petedunnite (CaZnSi2O6) [C2/c] was studied in SevenNet-0 (machine-learned potential), where its cell volume V equals 462.5 Å³ and its number of atoms in the cell equals 40.